Simulation summary

r²SCAN with spin-orbit coupling run on rhombohedral Au3Tl3As2 (space group R-3m) finished: inversion energy by r2SCAN (negative if inverted) = -0.44 eV
r²SCAN with spin-orbit coupling run on NaYGa4 (space group P-6m2) finished: inversion energy by r2SCAN (negative if inverted) = -0.37 eV